Simulation summary

Within PET-OMAD-S (machine-learned potential), BSi2P in I-42d is found to have a unit cell volume of 240.7 Å³, a number of formula units Z of 4 and a volume per atom of 15.04 Å³.

monoclinic Cs2Na3LiF6 in C2, monoclinic was studied in SevenNet-l3i5 (machine-learned potential), where its unit cell volume (24 atoms) equals 416.4 Å³.

monoclinic Lu2HgSiO6 in C2/c, monoclinic was studied in r2SCAN+rVV10, where its unit cell volume equals 531.6 Å³ and its number of formula units Z equals 4.

Within r²SCAN, monoclinic LaY3Lu2N6 in C2, monoclinic is found to have a unit cell volume of 357.0 Å³ and a number of formula units Z of 2.

orthorhombic NaCu2PSe2S2 in Fmm2, orthorhombic was studied in r2SCAN+D3(BJ), where its unit cell volume (Z = 4) equals 639.1 Å³.

Within PET-OMat-S (machine-learned potential), orthorhombic Na3Ba2SrAsSb2 in Amm2, orthorhombic is found to have a unit cell volume (18 atoms) of 601.0 Å³.

trigonal RbCdScCl6 in P-31c, trigonal was studied in r2SCAN+rVV10, where its unit cell volume equals 542.9 Å³, its number of formula units Z equals 2 and its volume per atom equals 30.16 Å³.

Within HSE06, orthorhombic PtTiCu2 in Cmmm, orthorhombic is found to have a unit cell volume of 110.6 Å³ and a number of formula units Z of 2.

hexagonal Gd2O3 in P-3m1, trigonal was studied in PBEsol, where its unit cell volume (Z = 1) equals 69.26 Å³.

tetragonal ScCoC2 in P4/nmm, tetragonal was studied in r2SCAN+rVV10, where its unit cell volume (Z = 2) equals 79.44 Å³ and its volume per atom equals 9.930 Å³.

Within r2SCAN+U+rVV10, orthorhombic PbMnGeO4 in Pnma, orthorhombic is found to have a unit cell volume of 384.7 Å³, a number of formula units Z of 4 and a volume per atom of 13.74 Å³.

Within PBEsol, tetragonal GeO2 in P4_32_12, tetragonal is found to have a unit cell volume of 176.9 Å³ and a number of atoms in the cell of 12.